DFT results

Compound, Symmetry, Theory, Result
TaW, Pmm2, PBEsol, cell volume (8 atoms) 135.2 Å³
Rh₃NiAl₄, P4/mmm, LAK, unit cell volume 105.8 Å³; number of formula units Z 1
Ga2Al2PAs3, Pmm2, WC, unit cell volume 178.7 Å³; number of formula units Z 1
Ga₂GeSiSe₂, R3m, r²SCAN+rVV10, "unit cell volume (hexagonal axes, 36 atoms) 848.2 Å³"
Sc₆GaC₂Bi, P4/mmm, PET-MAD-S 1.6 (machine-learned potential), cell volume 183.1 Å³; number of formula units Z 1; volume per atom 18.31 Å³
In₂SeS, R3m, LDA, "cell volume V (hexagonal axes, 12 atoms) 317.0 Å³"
KSbV₂O₈, R3̄, PET-OMat-S (machine-learned potential), volume of the unit cell (hexagonal axes) 605.5 Å³; number of atoms in the cell 36
Cu2InAlO4, C2/m, MACE-MPA-0 (machine-learned potential), volume of the unit cell (16 atoms) 196.9 Å³
WPtS₃Te, P3m1, PBE+D3(BJ), conventional cell volume (Z = 1) 117.2 Å³
Pd₄Cu₃In₂, C2/m, PBEsol, volume of the conventional unit cell (18 atoms) 263.5 Å³
TaPd6Al, P4/mmm, r²SCAN+D3(BJ), conventional cell volume (8 atoms) 116.9 Å³
TiNb2Ga, P4/mmm, PBEsol, unit cell volume 65.41 Å³; number of formula units Z 1
beta-silver monoiodide, P6₃mc, HSE06+D3, unit cell volume (4 atoms) 135.2 Å³
InGa5P6, Cm, GFN1-xTB (tight binding), unit cell volume (Z = 2) 550.0 Å³; volume per atom 22.92 Å³
ScInO3, C2/m, r²SCAN, unit cell volume (Z = 4) 252.6 Å³; volume per atom 12.63 Å³
NpAs, Fm-3m, MACE-MPA-0 (machine-learned potential), unit cell volume (8 atoms) 196.8 Å³